Calculated properties

At the r2SCAN+rVV10 level, rhombohedral HgTl3Bi (R3m) shows a total magnetic moment per formula unit of 0.00 μB.